LaBa2GeS5 (Cmc2_1) by r²SCAN+rVV10 -> volume of the conventional unit cell 991.4 Å³, number of atoms in the cell 36
Sn4Cu2In (R-3m) by r²SCAN+SOC -> volume of the conventional unit cell (hexagonal axes, 21 atoms) 481.7 Å³
AlIr2Pt3 (Cmmm) by optB88-vdW -> volume of the conventional unit cell (Z = 4) 363.6 Å³
SrPb4Se4S (Immm) by PET-MAD-S 1.6 (machine-learned potential) -> volume of the conventional unit cell 584.4 Å³, number of atoms in the cell 20
CaLi2 (Fd-3m) by DFT (PBEsol) -> volume of the conventional unit cell (Z = 8) 652.9 Å³
MoCr3O8 (Cmmm) by SevenNet-0 (machine-learned potential) -> volume of the conventional unit cell 255.7 Å³, number of atoms in the cell 24, volume per atom 10.65 Å³
Ag3PS4 (Pmn2_1) by hybrid DFT (HSE06) -> volume of the conventional unit cell 351.8 Å³, number of formula units Z 2
orthorhombic BaI2 (Pnma) by PBE+D3(BJ) -> volume of the conventional unit cell 495.9 Å³, number of formula units Z 4
LiNb3O8 (P21/c) by revPBE -> volume of the conventional unit cell 586.6 Å³, number of formula units Z 4
HgSbSe2 (P3m1) by SevenNet-0 (machine-learned potential) -> volume of the conventional unit cell 131.7 Å³, number of atoms in the cell 4
Pr2C3O9 (I2_13) by DFT (r2SCAN) -> volume of the conventional unit cell 846.2 Å³, number of atoms in the cell 56
Hf2PbCaO6 (Imm2) by r²SCAN+rVV10 -> volume of the conventional unit cell (Z = 2) 265.5 Å³